According to MS2, InSnAs (F-43m) has a cell volume V (Z = 4) of 331.2 Å³ and a volume per atom of 27.60 Å³.
According to DFT (PBEsol), PdPt6Ga2 intermetallic (P63/mcm, hexagonal) has a cell volume V (Z = 2) of 265.7 Å³.
At the DFT (PBEsol) level, Hg2Y2Cs2Se5S (Amm2, orthorhombic) shows a cell volume V (24 atoms) of 716.4 Å³.
At the r2SCAN+rVV10 level, rubidium potassium gallium arsenide (Rb2KGaAs2) (Ibam, orthorhombic) shows a cell volume V of 771.8 Å³ and a number of formula units Z of 4.
At the DFT (r2SCAN) level, aluminum titanium oxide (AlTi2O5) (Cmcm, orthorhombic) shows a cell volume V of 346.9 Å³, a number of atoms in the cell of 32 and a volume per atom of 10.84 Å³.
At the r2SCAN+rVV10 level, NaPb12MoS14 (R-3) shows a cell volume V (hexagonal axes) of 2130 Å³, a number of atoms in the cell of 84 and a volume per atom of 25.36 Å³.
According to DFT (PBEsol), rock-salt SnSe (Fm-3m) has a cell volume V (Z = 4) of 209.8 Å³.
According to rev-vdW-DF2, platinum nickel telluride (Pt3NiTe4) (R3m, rhombohedral) has a cell volume V (hexagonal axes, 24 atoms) of 536.3 Å³.
At the r2SCAN+rVV10 level, indium aluminum arsenide (InAl2As3) (Cc, monoclinic) shows a cell volume V of 582.7 Å³ and a number of formula units Z of 4.
According to DFT (PBEsol), rock-salt MgS (Fm-3m) has a cell volume V (8 atoms) of 139.4 Å³.
At the DFT (r2SCAN) level, LuAlSn (P-6m2) shows a cell volume V of 66.13 Å³, a number of atoms in the cell of 3 and a volume per atom of 22.04 Å³.
According to DFT (r2SCAN), TcLaK14Si4O20 (I-4, tetragonal) has a cell volume V (80 atoms) of 1362 Å³.
According to DFT (r2SCAN), BaMg2PtGa intermetallic (I4mm, tetragonal) has a cell volume V (10 atoms) of 243.3 Å³.
According to DFT (r2SCAN), yttrium iron carbide (YFeC) (P42/mmc, tetragonal) has a cell volume V of 95.82 Å³ and a number of atoms in the cell of 6.
According to DFT (PBEsol), iron zinc silicide (Fe2ZnSi) (P4/mmm, tetragonal) has a cell volume V (4 atoms) of 43.87 Å³.
At the DFT (PBEsol) level, Pt4GeSi3 (Pm, monoclinic) shows a cell volume V of 122.1 Å³ and a number of formula units Z of 1.
According to DFT (PBEsol), FeGa2Se4 (I-4) has a cell volume V (Z = 2) of 326.7 Å³ and a volume per atom of 23.34 Å³.
According to rev-vdW-DF2, zirconium tin selenide (ZrSnSe4) (P2/m, monoclinic) has a cell volume V of 155.5 Å³ and a number of atoms in the cell of 6.
At the DFT (r2SCAN) level, NaRh4Ga2Bi2 intermetallic (P4/mmm, tetragonal) shows a cell volume V (Z = 1) of 174.9 Å³.
At the DFT (PBEsol) level, potassium sodium lithium antimonide (KNaLiSb) (R3m, rhombohedral) shows a cell volume V (hexagonal axes, Z = 3) of 385.1 Å³ and a volume per atom of 32.09 Å³.
According to PET-OMat-S (machine-learned potential), Mo7RhNi2 intermetallic (P3m1, trigonal) has a cell volume V of 147.9 Å³ and a number of atoms in the cell of 10.
According to HSE06+D3, ordered W0.5Mo0.5Se2 (P-6m2, hexagonal) has a cell volume V (6 atoms) of 113.2 Å³.
According to rVV10, Pt2SnSSe5 (P3m1, trigonal) has a cell volume V (9 atoms) of 206.5 Å³ and a volume per atom of 22.94 Å³.
According to DFT (r2SCAN), La2YCo intermetallic (Pnma, orthorhombic) has a cell volume V of 462.7 Å³ and a number of atoms in the cell of 16.